Calculations on BiInO3 (space group Pnma) with r2SCAN meta-GGA yield an energy separation between the two highest valence bands of 0.00 eV. Calculations on Imma Zn₂SnO₄(010) [spinel (110)] deposited on F4̄3m CdS(110) with r2SCAN+rVV10 yield a separation work of 1.36 J/m2, a shortest interatomic distance across the interface of 2.20 Å and an interfacial dipole energy of -0.20 eV. Calculations on K3Na(BO3)2 (space group P-3m1) with r2SCAN shifted to the HSE06 gap yield a theoretical absorption onset energy minus bandgap of 0.16 eV, a photon energy hν at the 10 per micron onset of direct absorption of 2.10 eV and an ideal PCE at 0.5 μm absorber thickness (direct transitions only) of 17.8 %. Calculations on Sr₂Zn₂O₂TeS (space group P3m1) (temperature: 300 K) with r2SCAN meta-GGA yield an ω at 50% κph accumulation of 50 cm-1 and an ω at 90% κph accumulation of 134 cm-1. Calculations on Ba2ScWO6 (space group C2/m) with r2SCAN+U yield an average Ba Bader charge of 1.61 e, an average Sc Bader charge of 2.02 e, an average W Bader charge of 2.83 e and an average O Bader charge of -1.34 e. With r2SCAN meta-GGA, we obtain for LiCaB₉ (space group C2/m) a calculated density of 2.22 g/cm³, an E_hull (compound itself excluded from the hull) of 18 meV/atom and an E_coh per atom of 5.78 eV atom⁻¹. Calculations on Hf₄Mn (space group I4/m) with r2SCAN meta-GGA yield a ρλ figure of merit along the worst transport axis of 21.1 ×10⁻¹⁶ Ω m². With r2SCAN + spin-orbit coupling, we obtain for TlGeClF₆ (space group P1) a bandgap (r2SCAN, SOC included) of 1.80 eV.